DFT results

| Formula | Space group | Functional | Remark | Result |
|---|---|---|---|---|
| RhTa | P4/mmm | DFT-r2SCAN | - | net moment 0.00 μB/formula unit |
| LiFe2OF5 | C2 | PBE+U | - | magnetic moment 0.00 μB per formula unit |
| K2BaNi2TeO9 | P63/mmc | r2SCAN+U | - | net moment per formula unit 0.00 μB |
| Ga$_{2}$AlFe$_{9}$ | Immm | DFT (LDA) | another spin order may be lower | total spin moment per formula unit 16.76 μB |
| Ta$_{8}$Ir$_{8}$Sr$_{15}$NaO$_{48}$ | I-4 | DFT-r2SCAN | - | net moment per formula unit 0.00 μB |
| Zr$_{8}$Hf$_{7}$GeO$_{32}$ | I-42m | DFT-HSE06 | - | magnetic moment 0.00 μB per formula unit |
| K2NbOBr5 | P4mm | r2SCAN+rVV10 | - | total magnetic moment 0.00 μB per formula unit |
| TiRa$_{4}$Si$_{3}$O$_{12}$ | P1 | DFT-HSE06 | - | total magnetic moment per formula unit 0.00 μB |
| CuNiCo | Imm2 | DFT-PBEsol | another spin order may be lower | magnetic moment 2.23 μB/formula unit |
| Zr$_{3}$I$_{4}$Br$_{2}$ | Cm | vdW-DF-cx | - | total magnetic moment per formula unit 0.00 Bohr magnetons |
| Al$_{2}$CoFe$_{2}$ | I4/mmm | DFT-r2SCAN | - | magnetic moment per formula unit 4.32 μB |
| Zn$_{2}$Co$_{2}$La | I4/mmm | DFT-r2SCAN | - | total spin moment 0.00 μB/formula unit |
| Zr2Fe3Si | P63/mmc | DFT-PBEsol | - | total magnetic moment 3.82 μB per formula unit |
| RhCeGe$_{2}$ | Cmcm | DFT-PBE | - | net moment per formula unit 0.00 μB |
| YRu2Li3 | P6/mmm | PBEsol+SOC | another spin order may be lower | magnetic moment 0.65 μB/formula unit |
| Br4 Li1 Rb3 | P4/nmm | r2SCAN+rVV10 | - | total spin moment 0.00 μB/formula unit |
| AcLaCl$_{6}$ | P-6 | r2SCAN+rVV10 | - | magnetic moment 0.00 μB/formula unit |
| YZr8Al2Pb4N4 | Pm | DFT-PBEsol | - | total spin moment per formula unit 0.00 μB |
| Ta$_{3}$SrO$_{4}$ | P2$_{1}$/m | DFT-r2SCAN | - | total magnetic moment per formula unit 0.00 Bohr magnetons |
| LiGd2MoO6 | P-1 | DFT-r2SCAN | - | magnetic moment per formula unit 0.00 μB |
| AmCs$_{2}$F$_{6}$ | P-3m1 | DFT-r2SCAN | - | total magnetic moment per formula unit 5.00 Bohr magnetons |
| TiMnH | R3 | DFT-r2SCAN | - | total spin moment per formula unit 1.96 μB |
| CoNi2Sn | P4/mmm | DFT-r2SCAN | another spin order may be lower | net moment 1.30 μB/formula unit |
| Ru$_{2}$Lu$_{2}$O$_{7}$ | Fd-3m | DFT-r2SCAN | - | magnetic moment 0.00 μB per formula unit |
| TiCrCN | R3m | DFT-PBEsol | not the ground state | total magnetic moment per formula unit 1.56 μB |
| Cr$_{3}$Cu$_{3}$Te$_{8}$ | R-3m | DFT-r2SCAN | - | magnetic moment 0.00 μB/formula unit |
| Fr2MnI5Cl | I4mm | DFT-r2SCAN | another spin order may be lower | total magnetic moment per formula unit 3.07 Bohr magnetons |
| Zn$_{3}$CuYTe$_{5}$ | P3m1 | DFT-r2SCAN | - | net moment 0.00 μB/formula unit |
| Mo$_{2}$KO$_{5}$ | Cmmm | r2SCAN+U | - | total magnetic moment per formula unit 0.00 Bohr magnetons |
| CdLi$_{3}$F$_{6}$ | R3 | DFT-r2SCAN | - | magnetic moment per formula unit 1.0 μB |
| MnRbBr$_{2}$Cl | R-3m | r2SCAN+U+rVV10 | - | net magnetic moment 0.00 μB/formula unit |
| NiHfSi$_{2}$ | P4/nmm | DFT-r2SCAN | the magnetic order is undecided | total magnetic moment 0.00 μB per formula unit |